First-principles data

- NbMo3O11 (P2_1/m, #11): r2SCAN+U+rVV10 volume of the conventional unit cell (30 atoms) 453.6 Å³
- Sc6Co3AsP2 (C2, #5): PET-MAD-S 1.6 (machine-learned potential) volume of the unit cell (24 atoms) 401.6 Å³